DFT results

With r2SCAN+rVV10 with HSE06 band edges, we obtain for a PtTe2/W0.75Mo0.25Te2 heterobilayer (remark: this method failed a lab check: barrier for holes) a valence band step from PtTe2 to W0.75Mo0.25Te2 of -0.352 eV.
Calculations on a W0.75Mo0.25S2/PtTeS heterobilayer with r2SCAN+rVV10 with HSE06 band edges (remark: this method failed a lab check: barrier for holes) yield a valence band step from W0.75Mo0.25S2 to PtTeS of -0.466 eV.
Calculations on a WS2/W0.5Mo0.5S2 heterobilayer with r2SCAN+rVV10 with HSE06 band edges (remark: this method failed a lab check: barrier for holes) yield a valence band step from WS2 to W0.5Mo0.5S2 of -0.198 eV.
Calculations on a PtSeS/MoSe2 heterobilayer with r2SCAN+rVV10 with HSE06 band edges (remark: this method failed a lab check: barrier for holes) yield a valence band step from PtSeS to MoSe2 of 0.983 eV.
With r2SCAN+rVV10 with HSE06 band edges, we obtain for a WTeS/W0.25Mo0.75Te2 heterobilayer (remark: this method failed a lab check: barrier for holes) a valence band step from WTeS to W0.25Mo0.75Te2 of 0.946 eV.
Calculations on a PbBi2Te4/SnS2 heterobilayer with r2SCAN+rVV10 with HSE06 band edges (remark: this method failed a lab check: barrier for holes) yield a valence band step from PbBi2Te4 to SnS2 of -1.633 eV.
With r2SCAN+rVV10 with HSE06 band edges, we obtain for WTeS on WSSe (remark: this method failed a lab check: barrier for holes) a valence band step from WTeS to WSSe of 0.771 eV.